## Cd2MgZn5Te8 in Cm
r²SCAN results
unit cell volume: 984.0 Å³
number of atoms in the cell: 32

## SiO2 in I-42d
PBEsol results
cell volume V (Z = 4): 182.2 Å³

## Pb2ZrSnO6 in Pmm2
PBEsol results
unit cell volume: 140.8 Å³
number of atoms in the cell: 10

## MgZnSe2 in P4/mmm
r²SCAN results
conventional cell volume: 78.62 Å³
number of formula units Z: 1